At the r2SCAN+rVV10 level, Cs3PtP2 (C2/c) shows a spectral width of the hyperbolic regime of 0.68 eV and an average interband ε₂ between 800 and 2500 nm of 1.6.